Calculated properties

We ran r2SCAN, harmonic, at constant volume on Hf16Li4Pd17Sn17 (I-4) (element: Sn) and found that its harmonic heat capacity at 298 K by r2SCAN is 1274 J/(mol K).
When RhRuSb2 (P2_1/c) (element: Sb) is calculated with r2SCAN, harmonic, at constant volume, the harmonic heat capacity at 298 K by r2SCAN is 94.8 J/(mol K).
We ran r2SCAN, harmonic, at constant volume on B2BaO8Si2 (P-3) and found that its harmonic heat capacity at 298 K by r2SCAN is 188 J/(mol K).
We ran r2SCAN, harmonic, at constant volume on BeRh2Si (Fm-3m) and found that its harmonic heat capacity at 298 K by r2SCAN is 86.8 J/(mol K).
We ran r2SCAN, harmonic, at constant volume on Br6Cs2IrK (Fm-3m) (element: Cs) and found that its harmonic heat capacity at 298 K by r2SCAN is 243 J/(mol K).
When AsGeNaO5 (C2/c) is calculated with r2SCAN, harmonic, at constant volume, the harmonic heat capacity at 298 K by r2SCAN is 143.2 J/(mol K).
When GaO4Ta (Cmmm) (element: Ta) is calculated with r2SCAN, harmonic, at constant volume, the harmonic heat capacity at 298 K by r2SCAN is 111.6 J/(mol K).
We ran r2SCAN, harmonic, at constant volume on Cs3BaSbTe (P3m1) (element: Ba) and found that its harmonic heat capacity at 298 K by r2SCAN is 148.2 J/(mol K).
We ran r2SCAN, harmonic, at constant volume on CaNNi (P4/mmm) (at: M) and found that its harmonic heat capacity at 298 K by r2SCAN is 60.3 J/(mol K).
When K2Sr(OH)2Se·6H2O (P4mm) is calculated with r2SCAN+rVV10, harmonic, at constant volume, the harmonic heat capacity at 298 K by r2SCAN is 348 J/(mol K).
When Nd2Zr2O7 (Fd-3m) (element: Nd) is calculated with r2SCAN, harmonic, at constant volume, the harmonic heat capacity at 298 K by r2SCAN is 220 J/(mol K). When Nd2Zr2O7 (Fd-3m) is measured, the heat capacity is 223.39 J/(mol K) (298 K).
We ran r2SCAN, harmonic, at constant volume on AsPdY (P-62m) and found that its harmonic heat capacity at 298 K by r2SCAN is 72.0 J/(mol K).
We ran r2SCAN+rVV10, harmonic, at constant volume on 2H-S2W and found that its harmonic heat capacity at 298 K by r2SCAN is 63.0 J/(mol K). Measurements on it find a heat capacity of 63.5 J/(mol K) (C7, 298.15 K).
We ran r2SCAN, harmonic, at constant volume on MgO6Ra2U (Fm-3m) and found that its harmonic heat capacity at 298 K by r2SCAN is 211 J/(mol K).
When BaBiRb (Pnma) (element: Ba) is calculated with r2SCAN, harmonic, at constant volume, the harmonic heat capacity at 298 K by r2SCAN is 74.1 J/(mol K).
We ran r2SCAN, harmonic, at constant volume on Ba3SiSn3Sr (Amm2) and found that its harmonic heat capacity at 298 K by r2SCAN is 195.2 J/(mol K).
When C2O7Ti2 (C2/m) is calculated with r2SCAN+rVV10, harmonic, at constant volume, the harmonic heat capacity at 298 K by r2SCAN is 174 J/(mol K).
We ran r2SCAN, harmonic, at constant volume on OsSSb (P2_1/c) and found that its harmonic heat capacity at 298 K by r2SCAN is 66.9 J/(mol K).
We ran r2SCAN, harmonic, at constant volume on HfMnRh2 (Fm-3m) and found that its harmonic heat capacity at 298 K by r2SCAN is 94.8 J/(mol K).
We ran r2SCAN, harmonic, at constant volume on AuLuSi (P-6m2) and found that its harmonic heat capacity at 298 K by r2SCAN is 70.2 J/(mol K).
We ran r2SCAN, harmonic, at constant volume on Mg4P2Te (Fd-3m) and found that its harmonic heat capacity at 298 K by r2SCAN is 156.8 J/(mol K).
We ran r2SCAN, harmonic, at constant volume on BaHIPt (R3m) (element: Ba) and found that its harmonic heat capacity at 298 K by r2SCAN is 81.6 J/(mol K).
When MgCuAs (P4/nmm) is calculated with r2SCAN, harmonic, at constant volume, the harmonic heat capacity at 298 K by r2SCAN is 70.8 J/(mol K).
When KO6PaSr3 (R-3c) (element: Sr) is calculated with r2SCAN, harmonic, at constant volume, the harmonic heat capacity at 298 K by r2SCAN is 239 J/(mol K).
We ran r2SCAN+rVV10, harmonic, at constant volume on F5H4NO2 (I-4) and found that its harmonic heat capacity at 298 K by r2SCAN is 185 J/(mol K).
When Zr3Ni3Sb4 (I-43d) (element: Sb) is calculated with r2SCAN, harmonic, at constant volume, the harmonic heat capacity at 298 K by r2SCAN is 236 J/(mol K).
We ran r2SCAN, harmonic, at constant volume on AsBiORa4 (I4mm) and found that its harmonic heat capacity at 298 K by r2SCAN is 170.1 J/(mol K).
When F7Li9P2Zn2 (P4/nmm) is calculated with r2SCAN, harmonic, at constant volume, the harmonic heat capacity at 298 K by r2SCAN is 414 J/(mol K).
We ran r2SCAN, harmonic, at constant volume on ZrAs2 (P4/nmm) and found that its harmonic heat capacity at 298 K by r2SCAN is 70.8 J/(mol K).
When Ni2SnY2 (P4/mbm) is calculated with r2SCAN, harmonic, at constant volume, the harmonic heat capacity at 298 K by r2SCAN is 121.0 J/(mol K).
When zircon GeO4Th (element: Th) is calculated with r2SCAN, harmonic, at constant volume, the harmonic heat capacity at 298 K by r2SCAN is 114.6 J/(mol K).
When TiTcSi (P-62m) is calculated with r2SCAN, harmonic, at constant volume, the harmonic heat capacity at 298 K by r2SCAN is 64.2 J/(mol K).